Task: estimate the vdW-DF-cx result for Mn2FeSi (P4/mmm).
Answer: formation energy -0.27 eV/atom

Q: What does DFT (r2SCAN) give for PrP2 (praseodymium diphosphide) (P2_1/c)?
A: The formation energy is -1.20 eV/atom.

Q: What does DFT (r2SCAN) give for La2ZnSn (Pmm2)?
A: The formation energy is -0.60 eV/atom.

Task: estimate the DFT (r2SCAN) result for Ag3BiTe4 (C2/m).
Answer: formation energy -0.10 eV/atom

Q: What does r2SCAN0 give for BaCa2Br6 (P-31m)?
A: The formation energy is -2.47 eV/atom.

Q: What does optPBE-vdW give for CuIrI6 (C2/m) (remark: doubtful: it includes the strain energy of another functional's geometry)?
A: The formation energy is -0.39 eV/atom.

Q: What does DFT-PBEsol give for NpAsTe (P4/nmm)?
A: The formation energy is -0.52 eV/atom.

Task: estimate the DFT-PBEsol result for CaCu3Ga (I4mm).
Answer: formation energy -0.14 eV/atom

Q: What does optB86b-vdW give for Sr2ZnSn2OS6 (P-42_1m)?
A: The formation energy is -1.30 eV/atom.

Q: What does DFT (LDA) give for Na2KAt3 (P-3m1)?
A: The formation energy is -1.36 eV/atom.

Q: What does DFT (r2SCAN) give for WCoIr2 (Amm2)?
A: The formation energy is -0.24 eV/atom.

Task: estimate the vdW-DF2 result for IrSn2 (Fm-3m).
Answer: formation energy -0.14 eV/atom